Computed values

## Ru4Nb4CN3 [Amm2]
r2SCAN+rVV10 results
volume of the unit cell: 286.8 Å³
number of formula units Z: 2

## AgLaSb2 [P4/nmm]
r²SCAN results
volume of the unit cell: 215.1 Å³
number of formula units Z: 2

## ZnPbZr2S6 [Pmm2]
PET-MAD-S 1.6 (machine-learned potential) results
volume of the unit cell: 272.1 Å³
number of formula units Z: 1

## HfMnCu4Ga2 [P4/mmm]
GGA-PBEsol results
volume of the unit cell (Z = 1): 108.0 Å³

## Pd [R-3m]
GFN1-xTB (tight binding) results
volume of the unit cell (hexagonal axes, 9 atoms): 142.7 Å³
volume per atom: 15.86 Å³

## CsGeB3O7 [Pna2_1]
r²SCAN results
volume of the unit cell: 662.4 Å³
number of formula units Z: 4

## IrCr5 [P4/mmm]
PET-OMat-S (machine-learned potential) results
volume of the unit cell (6 atoms): 72.69 Å³

## LuI3O9 [P2_1/c]
r²SCAN results
volume of the unit cell (52 atoms): 790.7 Å³

## Hg2STe [R3m]
GGA-PBEsol results
volume of the unit cell (hexagonal axes): 359.7 Å³
number of formula units Z: 3

## Al4SnRhSc [P4/mmm]
SevenNet-l3i5 (machine-learned potential) results
volume of the unit cell (7 atoms): 127.2 Å³
volume per atom: 18.17 Å³

## ordered Mg0.25Cd0.75S [P3m1]
DFT-LDA results
volume of the unit cell (8 atoms): 186.9 Å³

## HgF2 [Fm-3m]
PET-OMAD-S (machine-learned potential) results
volume of the unit cell: 169.5 Å³
number of formula units Z: 4

## cubic perovskite VPbO3
GGA-PBEsol results
remark: doubtful
volume of the unit cell: 57.00 Å³
number of formula units Z: 1

## SnNi2Dy2 [P4/mbm]
r²SCAN results
volume of the unit cell: 194.4 Å³
number of formula units Z: 2

## HfSi4C3Ge2 [Cm]
GGA-PBEsol results
volume of the unit cell: 288.4 Å³
number of formula units Z: 2

## CrCa2NaCl8 [P2/m]
r2SCAN+U+rVV10 results
volume of the unit cell (Z = 1): 296.5 Å³